When K2Ag3FeO4 in Ibam is calculated with PBE+U, the total magnetic moment is 0.00 μB per formula unit. We ran r2SCAN meta-GGA on CsMg2P3O10 in Pbcn and found that its total magnetic moment is 0.00 μB per formula unit. We ran r2SCAN+rVV10 on Cu3Au-type MnNi3 and found that its total magnetic moment is 5.53 μB per formula unit. When NaCa3(CO3)4 in R32 is calculated with r2SCAN meta-GGA, the total magnetic moment is 1.0 μB per formula unit. When Zr2MoCoIr2Si3 in Amm2 is calculated with r2SCAN meta-GGA (remark: another spin order may be lower), the total magnetic moment is 1.50 μB per formula unit. When C6H12CuN6O10 in P-1 is calculated with r2SCAN+rVV10, the total magnetic moment is 1.00 μB per formula unit. When Th4Mn6Ge4C3 in C2/m is calculated with r2SCAN meta-GGA, the total magnetic moment is 0.00 μB per formula unit. We ran r2SCAN+rVV10 on Na2RuIrO6 in C2/m and found that its total magnetic moment is 0.00 μB per formula unit. We ran r2SCAN meta-GGA on Co2AgAl2 in C2/m (remark: another spin order may be lower) and found that its total magnetic moment is 3.58 μB per formula unit. We ran r2SCAN+U on Li3CrF6 in R-3 and found that its total magnetic moment is 3.0 μB per formula unit. We ran HSE06 hybrid DFT on BaFeO2F in P3_121 and found that its total magnetic moment is 0.00 μB per formula unit. We ran r2SCAN meta-GGA on BaLu2Te4 in Pnma and found that its total magnetic moment is 0.00 μB per formula unit.